Simulation summary

crystal & symmetry & method & cell volume [Å³] & number of atoms in the cell \\
\hline
hexagonal Cu2Sc & P6/mmm & DFT-PBEsol & 45.18 & 3 \\